[DFT-r2SCAN] Pd4MnLa2As3 (space group P-4m2, tetragonal): elastic stiffness constant C11 = 161 GPa, elastic stiffness constant C12 = 66.6 GPa, elastic stiffness constant C13 = 98.3 GPa, elastic stiffness constant C33 = 130 GPa, elastic stiffness constant C44 = 38.8 GPa, elastic stiffness constant C66 = 31.7 GPa
[r2SCAN+U] WVSr2O6 (space group C2/m, monoclinic): atomic volume = 12.3 Å³/atom
[r2SCAN+rVV10 shifted to the HSE06 gap] C3H5N9 (space group P-1, triclinic): absorption threshold for vertical transitions at α = 1 μm⁻¹ = 5.17 eV, theoretical optical absorption onset relative to E_g = 0.64 eV, absorption threshold for vertical transitions at α = 10 μm⁻¹ = 5.35 eV, α_dir(589 nm) = 0.00 per μm, maximum theoretical PV efficiency for a 0.5-micrometer-thick absorber (direct absorption only) = 0.0 %
[r2SCAN with HSE06 band edges] beta-Y2Si2O7, H_i center, at the chemical potential limit most favorable to the defect: ΔE_f(q = +1) with the Fermi energy at the VBM = -2.08 eV, ΔE_f(q = -1) with the Fermi energy at the VBM = 6.35 eV
[DFT (LDA)] natisite-type TiLi2GeO5 (remark: of the electrons alone, at long wavelengths): index of refraction (n) = 1.96, optical birefringence = 0.0680
[r2SCAN+rVV10] C7H7NO6Sr (space group P-1, triclinic): shear modulus of elasticity = 15.7 GPa, elastic modulus (E) = 40.4 GPa, Poisson's coefficient ν = 0.29, crystallographic density D_x = 2.17 g/cm^3, hydrostatic bulk modulus = 26.3 GPa, elastic anisotropy index Aᵁ = 3.1
[DFT-r2SCAN] In4Zr3Sc (space group P4/mmm, tetragonal): principal component of the electric field gradient at the scandium site = 1.05 ×10²¹ V/m², quadrupole asymmetry parameter for scandium = 0.00, magnitude of C_Q(Sc) = 5.59 MHz, highest nuclear quadrupole resonance frequency of scandium = 1.20 MHz
[DFT-r2SCAN] CoIrZrMg (space group F-43m, cubic): lattice constant a = 6.277 Å, crystallographic density D_x = 9.846 g/cm^3, mean nearest-neighbour (NN) spacing = 2.718 Å
[DFT-r2SCAN] PdPt2Ta (space group Pmmn, orthorhombic), biaxially strained by -1.6% in the (001) plane: longest Ta–X distance (X = first-shell neighbor) = 2.858 Å, perpendicular strain ε_⊥ along the (001) normal = 1.449 %
[DFT-r2SCAN] PuBO3 (space group P21/m, monoclinic): effective density of states in the valence band at 300 K = 1.9e+21 per cm³, energy separation to the next valence band of the same spin = 0.00 eV
[r2SCAN+SOC] PdCs2Cl2F2 (space group Cmmm, orthorhombic): magnitude of the valence-band spin splitting = 0.00 meV, valence-band spin-splitting coefficient α = 0.00 eV Å, conduction band spin-splitting energy = 0.00 meV, spin-splitting coefficient α_CB = 0.00 eV Å
[G0W0 from r2SCAN] orthorhombic CaHfO3 (space group Pnma): theoretical fundamental band gap from G₀W₀ = 6.92 eV